{"compound": "UNiSi2", "space_group": "Cmcm", "method": "r2SCAN", "formation energy [eV per atom]": -0.7}
{"compound": "film of TiIr3(100) on SrTiN2(001)", "method": "r2SCAN+rVV10", "shortest distance across [Å]": 2.07, "interface dipole [eV]": 3.77}
{"compound": "film of NaHoS2(10-14) on SrTiO3(100)", "method": "r2SCAN+rVV10", "work of separation [J/m²]": 1.79, "shortest distance across [Å]": 2.38, "interface dipole [eV]": 0.373}
{"compound": "tetragonal TlInSe2", "system": "holes", "method": "r2SCAN + SOC", "remark": "The undoped crystal's own electrons and holes change the coefficient by 10 μV/K or more up to 10¹⁸ per cm³ at 900 K, and the second set's often at heavier doping and lower temperature too. Those values hang on the gap, and on giving electrons and holes the same relaxation time. r2SCAN usually makes a gap too narrow. HSE06 gives these bands a gap of 0.89 eV", "highest power factor over relaxation time (300 K) [×10¹⁰ W/(m K² s)]": 3.7, "highest power factor over relaxation time (600 K) [×10¹⁰ W/(m K² s)]": 9.2, "highest power factor over relaxation time (900 K) [×10¹⁰ W/(m K² s)]": 15}
{"compound": "film of Ta2Ni(110) on Ru(10-11)", "method": "r2SCAN+rVV10", "work of separation [J/m²]": 6.33, "shortest distance across [Å]": 2.42, "contact potential [eV]": -1.12}
{"compound": "Ag2 F8 Zn3", "space_group": "C2/m, #12", "system": "hydrogen at an interstitial site, in the growth regime where the defect forms most readily", "method": "r2SCAN with HSE06 band edges", "formation energy with Fermi level at valence band top (charge +1) [eV]": -0.77, "formation energy with Fermi level at valence band top (charge 0) [eV]": 2.46, "formation energy with Fermi level at valence band top (charge -1) [eV]": 5.04}
{"compound": "Ge1 Rh1 Sc1", "space_group": "P-62m, #189", "method": "r2SCAN", "shear modulus [GPa]": 78.1, "Young's modulus [GPa]": 200, "Poisson ratio": 0.28, "density [g/cm³]": 7.44, "hydrostatic bulk modulus [GPa]": 154, "universal anisotropy index": 0.07}
{"compound": "SrZrF6", "space_group": "Cmme", "system": "Tm on Sr's site", "method": "r2SCAN with HSE06 band edges", "remark": "further charges may be stable; 4f levels left out", "transition level above valence band (+1/0) [eV]": 6.62, "transition level below conduction band (+1/0) [eV]": 2.10}
{"compound": "Ni1 Pt3 Si4 Y2", "space_group": "P-4m2, #115", "method": "r2SCAN", "bulk modulus [GPa]": 162}
{"compound": "Ge5Si3", "space_group": "R3m", "system": "+2.4% uniaxial strain along [11-20]", "method": "SCAN+rVV10", "theoretical smallest direct gap [eV]": 0.599}
{"compound": "4H-SiC(0001) covered by ZrAs", "method": "r2SCAN", "interface energy [J/m²]": 2.07}
{"compound": "Cr2 O8 Pb1 Tl2", "space_group": "R-3m, #166", "method": "r2SCAN shifted to the HSE06 gap", "onset of direct absorption at 1 per μm [eV]": 3.32, "theoretical onset above band gap [eV]": 0.23, "onset of direct absorption at 10 per μm [eV]": 3.36, "direct absorption at 589 nm [per μm]": 0.00, "efficiency of an ideal solar cell 0.5 μm thick by direct absorption [%]": 2.0}
{"compound": "Sc5Rh6Ga", "space_group": "Immm", "method": "r2SCAN", "mean Bader basin volume (Sc) [Å³]": 9.8, "mean Bader basin volume (Rh) [Å³]": 21.4, "mean Bader basin volume (Ga) [Å³]": 13.8}
{"compound": "In2 Sn7", "space_group": "P-31m, #162", "method": "r2SCAN", "theoretical band gap [eV]": 0.0}
{"compound": "Ga1 Ni14 W1", "space_group": "P4/mmm, #123", "method": "r2SCAN", "energy above hull [meV/atom]": 40, "cohesive energy [eV/atom]": 4.80, "density [g/cm³]": 10.2, "formation energy with spin-orbit coupling [eV/atom]": -0.052}
{"compound": "Sn1 Ti1 Zn1", "space_group": "Cmmm, #65", "method": "r2SCAN", "resistivity times mean free path along worst axis [×10⁻¹⁶ Ω m²]": 20.1}